EAM (force field) run on AuCu2 [I4/mmm] finished: conventional cell volume = 80.70 Å³, number of formula units Z = 2
PET-OMAD-S (machine-learned potential) run on Ni2AuPb [Fm-3m] finished: conventional cell volume = 238.9 Å³, number of formula units Z = 4
DFT-r2SCAN run on Sr2Ag [C2/m] finished: conventional cell volume = 479.3 Å³, number of atoms in the cell = 12
DFT-r2SCAN run on CaZnGe [P6_3/mmc] finished: conventional cell volume = 129.7 Å³, number of atoms in the cell = 6
DFT-PBE run on BaAl2SnO6 [R32] finished: conventional cell volume (hexagonal axes) = 344.5 Å³, number of formula units Z = 3
DFT-PBEsol run on TiTaRu2Al4 [P4mm] finished: conventional cell volume (8 atoms) = 124.1 Å³, volume per atom = 15.52 Å³
r2SCAN+rVV10 run on ZrPd8 [I4/mmm] finished: conventional cell volume (18 atoms) = 273.7 Å³, volume per atom = 15.20 Å³
DFT (LDA) run on InAs [P63/mmc] finished: conventional cell volume = 88.77 Å³, number of formula units Z = 2